Simulation summary

| Formula | Space group | Case | Functional | Third- to second-order force ratio F3/F2 in percent at classical thermal displacements | Four-phonon share of heat-carrying phonon scattering in per cent |
|---|---|---|---|---|---|
| Cr2Se3 | P-31c, trigonal | evaluated at temperature T = 300 K | r2SCAN | 18 | 4 |